Computed values

[MACE-MPA-0 (machine-learned potential)] β-KBiS₂: conventional cell volume (hexagonal axes) = 335.4 Å³, number of atoms in the cell = 12
[r2SCAN] YRhP [P2₁3, #198]: cell volume = 227.6 Å³, number of atoms in the cell = 12
[PBEsol] Ru: unit-cell volume = 26.63 Å³, number of atoms in the cell = 2
[PBEsol] Cu3Au-type VIr₃: unit cell volume = 54.71 Å³, number of formula units Z = 1
[r2SCAN] Mg₃BN₃ [P6₃/mmc, #194]: cell volume V (14 atoms) = 172.5 Å³
[PBEsol] LaNi₃PtIn₆ [Amm2, #38]: volume of the conventional unit cell = 417.0 Å³, number of formula units Z = 2, volume per atom = 18.96 Å³
[SevenNet-0 (machine-learned potential)] ZrCoAs [P4₂/mmc, #131]: cell volume V = 103.8 Å³, number of formula units Z = 2
[PET-MAD-S 1.6 (machine-learned potential)] Y₄Lu₄C₃N [C2/m, #12]: conventional cell volume = 521.0 Å³, number of atoms in the cell = 24
[PBE] AlB₂ [P6/mmm, #191]: unit cell volume = 25.76 Å³, number of formula units Z = 1
[r2SCAN] Ti₅Ge₃ [P6₃/mcm, #193]: volume of the conventional unit cell (Z = 2) = 256.3 Å³
[PET-MAD-S 1.6 (machine-learned potential)] Au₇Cu [Cmmm, #65] (remark: doubtful: it relaxed to a cell whose proportions differ from the given one's by over 8%): unit cell volume (16 atoms) = 273.3 Å³
[r2SCAN] LaZnAl₂Si [I4mm, #107]: volume of the conventional unit cell = 193.9 Å³, number of atoms in the cell = 10, volume per atom = 19.39 Å³
[PBEsol] NaSbO₃ [Cmcm, #63]: unit-cell volume (40 atoms) = 463.7 Å³
[r2SCAN+rVV10] IrWSe5 [P-1]: unit cell volume = 1205 Å³, number of formula units Z = 8, volume per atom = 21.52 Å³
[LDA] Al₂AsP [P3m1, #156]: unit cell volume (4 atoms) = 84.55 Å³, volume per atom = 21.14 Å³
[LDA] SnSiO₄ [F-43m, #216]: volume of the conventional unit cell (24 atoms) = 525.9 Å³